Formula, Symmetry, Functional, Computed band gap [eV]
La₆SbPO₆, #8, hybrid DFT (HSE06), 1.3
Na₃AgAu₂Se₃, #12, r²SCANh, 2.8